| crystal | space group | case | functional | magnetic moment per atom [μB per atom] |
|---|---|---|---|---|
| V3S5Se | P3m1 | lattice parameters set to Mo3S5Se values | optPBE-vdW | 0.3 |